Calculated properties

r2SCAN meta-GGA run on In4NbTi5 in No. 123 finished: Curie temperature = 638 K, mean field temperature = 851 K, Curie Weiss temperature = 211 K, magnon bandwidth = 580 meV
r2SCAN meta-GGA run on Rh2Mn2O7 in No. 227 finished: Curie temperature = 524 K, mean field temperature = 631 K, Curie Weiss temperature = 631 K, magnon bandwidth = 133 meV
r2SCAN meta-GGA run on Rh2CoV in No. 123 finished: Curie temperature = 784 K, mean field temperature = 1010 K, magnon bandwidth = 730 meV
r2SCAN meta-GGA run on Ca2AgOsO6 in R3 finished: Curie temperature = 225 K, mean field temperature = 298 K, Curie Weiss temperature = 298 K, magnon bandwidth = 220 meV
r2SCAN+U run on V2P3O12 in No. 2 finished: Curie temperature = 8.6 K, mean field temperature = 16 K, Curie Weiss temperature = 16 K, magnon bandwidth = 15 meV, spin wave stiffness = 26 meV Å², exchange stiffness = 0.05 pJ/m
r2SCAN meta-GGA run on Sn4Cu3O12 in No. 204 finished: Curie temperature = 18 K, mean field temperature = 23 K, Curie Weiss temperature = 23 K, magnon bandwidth = 56 meV
r2SCAN meta-GGA run on Rb5F6 in No. 12 finished: Curie temperature = 16 K, mean field temperature = 64 K, Curie Weiss temperature = 62 K, magnon bandwidth = 384 meV
r2SCAN meta-GGA run on CrV4 in No. 166 finished: Curie temperature = 136 K, mean field temperature = 233 K, Curie Weiss temperature = -186 K, magnon bandwidth = 188 meV
r2SCAN+U+rVV10 run on TlMnVCl6 in C2 finished: Curie temperature = 8.0 K, mean field temperature = 23 K, Curie Weiss temperature = 15 K, magnon bandwidth = 8.4 meV
r2SCAN meta-GGA run on Ir5CoCr2 in No. 38 finished: Curie temperature = 743 K, mean field temperature = 922 K, Curie Weiss temperature = -548 K, magnon bandwidth = 483 meV
r2SCAN+U run on titanium trifluoride in No. 15 finished: Curie temperature = 29 K, mean field temperature = 41 K, Curie Weiss temperature = 41 K, magnon bandwidth = 45 meV, spin wave stiffness = 49 meV Å², exchange stiffness = 0.35 pJ/m [experimental value: TiF3 (VF3 type, R-3c): Curie-Weiss temperature = -10 K]
r2SCAN+U+rVV10 run on RbK2CrCl6 in P21/c finished: Curie temperature = 0.42 K, mean field temperature = 0.57 K, Curie Weiss temperature = 0.57 K, magnon bandwidth = 0.22 meV, spin wave stiffness = 0.78 meV Å², exchange stiffness = 0.00 pJ/m
r2SCAN meta-GGA run on UPtNi2O8 in No. 65 finished: Curie temperature = 303 K, mean field temperature = 455 K, Curie Weiss temperature = 455 K, magnon bandwidth = 210 meV
r2SCAN meta-GGA run on GaZnSc3 in No. 63 finished: Curie temperature = 373 K, mean field temperature = 601 K, Curie Weiss temperature = 601 K, magnon bandwidth = 626 meV
r2SCAN meta-GGA run on CuPd4 in No. 139 finished: Curie temperature = 205 K, mean field temperature = 284 K, Curie Weiss temperature = 284 K, magnon bandwidth = 376 meV
r2SCAN meta-GGA run on Ru5WV6 in No. 65 finished: Curie temperature = 239 K, mean field temperature = 265 K, Curie Weiss temperature = 264 K
r2SCAN+U run on Li2NiGe3O8 in P4332 finished: Curie temperature = 0.62 K, mean field temperature = 0.97 K, Curie Weiss temperature = 0.97 K, magnon bandwidth = 0.41 meV, spin wave stiffness = 0.82 meV Å², exchange stiffness = 0.00 pJ/m